First-principles data

With r²SCAN, we obtain for Ti$_2$Hg$_2$O in P$\bar{3}$m1 a net moment of 0.00 μB/formula unit.
Calculations on Hf$_2$TiN in Immm with r²SCAN+rVV10 yield a net magnetic moment of 0.00 μB per formula unit.
Calculations on MnAu$_3$ in I4/mmm with vdW-DF-C09 (remark: not the ground state) yield a magnetic moment of 4.30 μB/formula unit.
With r²SCAN, we obtain for Pt$_2$TiGa in I4/mmm a total spin moment per formula unit of 0.85 μB.
Calculations on Zr$_6$Ir$_7$Ga$_{16}$ in Fm$\bar{3}$m with r²SCAN yield a total magnetic moment of 0.00 μB per formula unit.
With r²SCAN+rVV10, we obtain for CsHfO2F in P4/mmm a magnetic moment per formula unit of 0.00 μB.
Calculations on Na$_3$Li$_3$Nb$_2$F$_{12}$ in Ia$\bar{3}$d with r²SCAN (remark: the magnetic order is undecided) yield a total magnetic moment of 0.00 μB per formula unit.
With r²SCAN+rVV10, we obtain for InGaTeSe in R3m a net magnetisation per formula unit of 0.00 μB.